Calculated properties

revTPSS predicts that Ga4N2PAs [P3m1] (ordered, space group P3m1, 10% unlike pairs) (remark: doubtful: it includes the strain energy of another functional's geometry) has an energy relative to the P3m1 ordering with 40% unlike pairs of -20.45 meV per atom.